CaBi4O9 [P2/c] was studied in DFT-r2SCAN, where its electron mass (along b) equals 0.67 m_e, its electron mass (at 9° from the normal to the ab plane) equals 1.3 m_e and its electron mass (at 9° from a) equals 5.3 m_e. Within DFT-r2SCAN, Ba2FInO3 [P4/nmm, no. 129] is found to have an electron mass (in the ab plane) of 0.32 m_e and an electron mass (along c) of 0.76 m_e. Na2PaS6Sr3 [C2/m, no. 12] was studied in r²SCAN+rVV10, where its electron mass (along b) equals 0.64 m_e, its electron mass (at 3° from the normal to the bc plane) equals 1.2 m_e and its electron mass (at 3° from c) equals 1.6 m_e. MoSe4Te4W3 [P-6m2, no. 187] was studied in r²SCAN+rVV10, where its electron mass (in the ab plane) equals 0.47 m_e. Within DFT-r2SCAN, Ba3RuO6 [P21/c] is found to have an electron mass (along c) of 2.9 m_e and an electron mass (along b) of 6.2 m_e. Within r²SCAN+U+rVV10, Br4Cl2K2W [C2/m, no. 12] is found to have an electron mass (at 21° from the normal to the ab plane) of 3.4 m_e, an electron mass (along b) of 6.0 m_e and an electron mass (at 2° from [10−1]) of 8.1 m_e. Within DFT-r2SCAN, MnNaSSe [Pmmn, no. 59] is found to have an electron mass (along a) of 0.35 m_e, an electron mass (along c) of 3.3 m_e and an electron mass (along b) of 7.9 m_e. I6LiRb2V [C2/m, no. 12] was studied in r²SCAN+U+rVV10, where its electron mass (along b) equals 2.8 m_e and its electron mass (along a) equals 3.5 m_e. Within r²SCAN+rVV10, K2IBr [Pmmn] is found to have an electron mass (along c) of 0.37 m_e, an electron mass (along b) of 0.37 m_e and an electron mass (along a) of 0.38 m_e. F6Fe4O [P-1, no. 2] was studied in r²SCAN+U, where its electron mass (at 27° from a) equals 0.54 m_e, its electron mass (at 8° from [01−1]) equals 0.58 m_e and its electron mass (at 8° from [111]) equals 0.61 m_e. Within r²SCAN+rVV10, Br6KSbTl2 [R3, no. 146] is found to have an electron mass (in the ab plane) of 1.7 m_e and an electron mass (along c) of 1.8 m_e. Br3CF [Pnma, no. 62] was studied in r²SCAN+rVV10, where its electron mass (along b) equals 1.4 m_e, its electron mass (along c) equals 6.7 m_e and its electron mass (along a) equals 12 m_e. LiTlSm2S4 [Cmcm] was studied in r²SCAN+rVV10, where its electron mass (along a) equals 0.31 m_e, its electron mass (along b) equals 0.88 m_e and its electron mass (along c) equals 4.8 m_e. AgCd2CuF8 [P-1, no. 2] was studied in DFT-r2SCAN, where its electron mass (at 18° from [1−10]) equals 13 m_e and its electron mass (at 8° from [110]) equals 34 m_e. Within r²SCAN+rVV10, Ba2BrLuS3 [P4/nmm, no. 129] is found to have an electron mass (in the ab plane) of 0.26 m_e. Na4GeSe4·14H2O [C2, no. 5] was studied in r²SCAN+rVV10, where its electron mass (at 7° from a) equals 0.52 m_e, its electron mass (along b) equals 0.70 m_e and its electron mass (at 7° from the normal to the ab plane) equals 0.83 m_e. C19H15BrN2O [P-1, no. 2] was studied in r²SCAN+rVV10, where its electron mass (at 12° from the normal to the ab plane) equals 1.8 m_e, its electron mass (at 17° from b) equals 22 m_e and its electron mass (at 5° from a) equals 23 m_e. Within r²SCAN+rVV10, C12H6N4 [C2/c] is found to have an electron mass (at 10° from c) of 1.8 m_e, an electron mass (along b) of 3.3 m_e and an electron mass (at 10° from the normal to the bc plane) of 5.2 m_e. Within r²SCAN+rVV10, K2Pd3PtSe6 [R-3m, no. 166] is found to have an electron mass (in the ab plane) of 0.53 m_e and an electron mass (along c) of 0.89 m_e. Rb2PuHCl6 [P-1] was studied in r²SCAN+rVV10, where its electron mass (at 26° from [1−10]) equals 37 m_e. CaFeO2I [C2/m] was studied in r²SCAN+U, where its electron mass (along a) equals 16 m_e and its electron mass (along b) equals 20 m_e. Within r²SCAN+rVV10, C6H8Mn3O10P2 [P2_1/c, no. 14] is found to have an electron mass (at 5° from c) of 1.8 m_e, an electron mass (along b) of 2.1 m_e and an electron mass (at 5° from the normal to the bc plane) of 2.1 m_e. C6H20N2O8P2 [P2_1/c, no. 14] was studied in r²SCAN+rVV10, where its electron mass (along a) equals 0.85 m_e, its electron mass (normal to the ab plane) equals 2.5 m_e and its electron mass (along b) equals 3.1 m_e. Within r²SCAN+rVV10, C13H10ClNO [P-1, no. 2] is found to have an electron mass (at 12° from [10−1]) of 4.0 m_e, an electron mass (at 31° from the normal to the bc plane) of 4.8 m_e and an electron mass (at 7° from the normal to the ac plane) of 29 m_e. BeH3Li [P-1, no. 2] was studied in DFT-r2SCAN, where its electron mass (at 5° from a) equals 0.41 m_e, its electron mass (at 6° from the normal to the ac plane) equals 1.3 m_e and its electron mass (at 9° from c) equals 5.9 m_e. AlCsHg2S4 [I222, no. 23] was studied in r²SCAN+rVV10, where its electron mass (along a) equals 0.24 m_e, its electron mass (along b) equals 0.35 m_e and its electron mass (along c) equals 0.50 m_e. Within DFT-r2SCAN, Bi2F8KLi [P-1, no. 2] is found to have an electron mass (at 24° from [10−1]) of 0.53 m_e, an electron mass (at 13° from [101]) of 0.55 m_e and an electron mass (at 8° from the normal to the ac plane) of 0.96 m_e. Within r²SCAN+rVV10, C13H10ClN3O3 [P-1, no. 2] is found to have an electron mass (at 20° from the normal to the ac plane) of 4.8 m_e, an electron mass (at 32° from [101]) of 6.3 m_e and an electron mass (at 16° from [11−1]) of 9.8 m_e. Within DFT-r2SCAN, AcLiOS [P4/nmm, no. 129] is found to have an electron mass (in the ab plane) of 0.45 m_e and an electron mass (along c) of 0.98 m_e. C24H16Cd2N18 [P-1, no. 2] was studied in r²SCAN+rVV10, where its electron mass (at 9° from a) equals 2.2 m_e and its electron mass (at 17° from [01−1]) equals 6.3 m_e. Within DFT-r2SCAN, Sr2ZnMoN4 [Pmmn] is found to have an electron mass (along b) of 0.63 m_e, an electron mass (along a) of 0.70 m_e and an electron mass (along c) of 3.3 m_e. WSb2O6 [P-1] was studied in DFT-r2SCAN, where its electron mass (at 4° from [110]) equals 0.45 m_e and its electron mass (at 4° from [1−10]) equals 0.70 m_e.